First-principles data

Cl$_{7}$SV$_{3}$ (space group Cm) | r²SCAN+U+rVV10 | energy cost of exfoliation per unit area (ΔE$_{exf}$) 14.0 meV Å⁻² | exfoliation energy 53 meV/atom | vacuum level difference between the two sides of the monolayer 0.22 eV | layer thickness z$_{max}$ − z$_{min}$ from atomic coordinates 2.79 Å | bulk layer spacing d 5.75 Å
MgPdSn (space group F-43m) | DFT-r2SCAN | Fermi-level density of states 0.42 per eV per atom
AuGeSb (space group F-43m), +2% uniaxial strain along [110] | DFT-HSE06 | calculated electronic band gap 0.00 eV
NiPd$_{2}$Ta (space group I4/mmm) | DFT-r2SCAN | E$_{f}$ -0.40 eV atom⁻¹
chalcopyrite As$_{2}$BeSi, (110) slab | r²SCAN+rVV10 | surface ionization potential (IP) 5.45 eV
Nb4Mn2In5 (space group P2/m) | DFT-r2SCAN (remark: metallic, and in good metals electrons carry most of the heat) | B/G ratio 1.73 | P-wave velocity V$_{P}$ 4.73 km s⁻¹ | transverse sound velocity 2.70 km s⁻¹ | Debye sound velocity v$_{D}$ 3.00 km s⁻¹ | Debye temperature T$_{D}$ 336 K | minimum lattice thermal conductivity 0.80 W/(m K)
V2AgO6 (space group P-1), at 4 GPa | DFT-PBEsol | V/N 11.0 Å³/atom
Br$_{6}$K$_{2}$Re (space group C2/m) | r²SCAN+rVV10 | electron effective mass for density of states calculations 2.6 m0 | effective DOS N$_{c}$ (T = 300 K) 1.1e+20 cm^-3 | splitting between the lowest CB and the next like-spin CB 0.15 eV | m$_{h}$ 2.0 m0 | effective hole mass for density of states calculations 3.1 m0 | effective DOS N$_{v}$ (T = 300 K) 1.4e+20 cm^-3